r2SCAN+rVV10 run on AuGaSe2 [Cc], at 300 K finished: phonon thermal conductivity = 1.1 W m⁻¹ K⁻¹, isotopically pure κ_ph = 1.2 W m⁻¹ K⁻¹, lattice thermal conductivity of a polycrystal with 100 nm grains = 0.80 W m⁻¹ K⁻¹, thermal diffusivity α (lattice only) = 0.69 mm²/s, C_V per unit volume = 1.66 MJ/(m³ K), heat-capacity-weighted anharmonic phonon linewidth as a percentage of frequency = 5.2
DFT (r2SCAN) run on Sr4Ta2O9 [P-3c1], temp. 300 K finished: κ_ph ∥ a = 1.7 W m⁻¹ K⁻¹, LTC along the b-axis = 1.7 W m⁻¹ K⁻¹, LTC along the c-axis = 2.1 W m⁻¹ K⁻¹
r2SCAN+rVV10 run on AgInSiSe4 [I-4], temp. 600 K finished: κ_ph ∥ a = 1.0 W m⁻¹ K⁻¹, LTC along the b-axis = 1.0 W m⁻¹ K⁻¹, LTC along the c-axis = 0.89 W m⁻¹ K⁻¹
r2SCAN+U run on ScZrMoO6 [P42nm], at 600 K finished: phonon thermal conductivity = 3.2 W m⁻¹ K⁻¹, isotopically pure κ_ph = 3.3 W m⁻¹ K⁻¹, lattice thermal conductivity of a polycrystal with 100 nm grains = 2.9 W m⁻¹ K⁻¹, thermal diffusivity α (lattice only) = 1.0 mm²/s, C_V per unit volume = 3.19 MJ/(m³ K), heat-capacity-weighted anharmonic phonon linewidth as a percentage of frequency = 7.3
DFT (r2SCAN) run on SrNbO3 [Pnma], at 600 K (remark: metallic, and in good metals electrons carry most of the heat; by r2SCAN, their part is 67 W/(m K) at 300 K; the lattice part leaves out scattering by electrons, so may be too high) finished: κ_ph ∥ a = 2.6 W m⁻¹ K⁻¹, LTC along the b-axis = 2.6 W m⁻¹ K⁻¹, LTC along the c-axis = 2.6 W m⁻¹ K⁻¹
DFT (r2SCAN) run on Ti2Ru3As2 [R3m], temp. 300 K finished: κ_ph ∥ a = 12 W m⁻¹ K⁻¹, LTC along the b-axis = 12 W m⁻¹ K⁻¹, LTC along the c-axis = 9.1 W m⁻¹ K⁻¹
DFT (r2SCAN) run on YF3 [Cmcm], temp. 300 K finished: κ_ph ∥ a = 6.5 W m⁻¹ K⁻¹, LTC along the b-axis = 5.2 W m⁻¹ K⁻¹, LTC along the c-axis = 6.6 W m⁻¹ K⁻¹
DFT (r2SCAN) run on ScTiSbO6 [P-31c], temp. 600 K finished: κ_ph ∥ a = 3.8 W m⁻¹ K⁻¹, LTC along the b-axis = 3.8 W m⁻¹ K⁻¹, LTC along the c-axis = 3.2 W m⁻¹ K⁻¹
r2SCAN+rVV10 run on Ba2SrGa2As4 [C2/m], temp. 300 K finished: κ_ph ∥ a = 1.5 W m⁻¹ K⁻¹, LTC along the b-axis = 2.7 W m⁻¹ K⁻¹, LTC along the c-axis = 1.3 W m⁻¹ K⁻¹
DFT (r2SCAN) run on TiPd4Al5 [P4/mmm], at 300 K (remark: metallic, and in good metals electrons carry most of the heat; the lattice part leaves out scattering by electrons, so may be too high) finished: κ_ph ∥ a = 4.6 W m⁻¹ K⁻¹, LTC along the b-axis = 4.6 W m⁻¹ K⁻¹, LTC along the c-axis = 2.5 W m⁻¹ K⁻¹
DFT (r2SCAN) run on Cs2ThF6 [Immm], at 300 K finished: κ_ph ∥ a = 2.4 W m⁻¹ K⁻¹, LTC along the b-axis = 1.2 W m⁻¹ K⁻¹, LTC along the c-axis = 0.93 W m⁻¹ K⁻¹
DFT (r2SCAN) run on YCu3S3 [P-31m], temp. 300 K finished: phonon thermal conductivity = 1.4 W m⁻¹ K⁻¹, isotopically pure κ_ph = 1.4 W m⁻¹ K⁻¹, lattice thermal conductivity of a polycrystal with 100 nm grains = 1.1 W m⁻¹ K⁻¹, thermal diffusivity α (lattice only) = 0.64 mm²/s, C_V per unit volume = 2.21 MJ/(m³ K), heat-capacity-weighted anharmonic phonon linewidth as a percentage of frequency = 5.1
r2SCAN+U run on CuNiAuO4 [Imma], at 600 K (remark: metallic, and in good metals electrons carry most of the heat; the lattice part leaves out scattering by electrons, so may be too high) finished: phonon thermal conductivity = 3.7 W m⁻¹ K⁻¹, isotopically pure κ_ph = 3.7 W m⁻¹ K⁻¹, lattice thermal conductivity of a polycrystal with 100 nm grains = 2.8 W m⁻¹ K⁻¹, thermal diffusivity α (lattice only) = 1.0 mm²/s, C_V per unit volume = 3.52 MJ/(m³ K), heat-capacity-weighted anharmonic phonon linewidth as a percentage of frequency = 7.0
r2SCAN+rVV10 run on TaS4 [C2/c], at 600 K finished: κ_ph ∥ a = 6.6 W m⁻¹ K⁻¹, LTC along the b-axis = 0.56 W m⁻¹ K⁻¹, LTC along the c-axis = 0.71 W m⁻¹ K⁻¹
r2SCAN+rVV10 run on TlGdS2 [R-3m], temp. 300 K finished: phonon thermal conductivity = 2.1 W m⁻¹ K⁻¹, isotopically pure κ_ph = 2.1 W m⁻¹ K⁻¹, lattice thermal conductivity of a polycrystal with 100 nm grains = 1.7 W m⁻¹ K⁻¹, thermal diffusivity α (lattice only) = 1.4 mm²/s, C_V per unit volume = 1.50 MJ/(m³ K), heat-capacity-weighted anharmonic phonon linewidth as a percentage of frequency = 3.4